Simulation summary

crystal  symmetry  system  method  result
wurtzite GaN  -  O_N-O_N complex  DFT-HSE06  E_bind (energy cost of separating the pair) for O_N[+] + O_N[+] ⇌ (O_N–O_N)[2+] -0.46 eV; E_bind (energy cost of separating the pair) for O_N[+] + O_N[+] + 2 e⁻ ⇌ (O_N–O_N)[0] -0.28 eV
wurtzite BeO  P63mc  B on Be's site next to interstitial H  DFT-HSE06  E_bind (energy cost of separating the pair) for B_Be[+] + Hᵢ[+] ⇌ (B_Be–Hᵢ)[2+] -0.68 eV; E_bind (energy cost of separating the pair) for B_Be[+] + Hᵢ[-] ⇌ (B_Be–Hᵢ)[0] 1.31 eV; E_bind (energy cost of separating the pair) for B_Be[-] + Hᵢ[-] ⇌ (B_Be–Hᵢ)[2-] 0.95 eV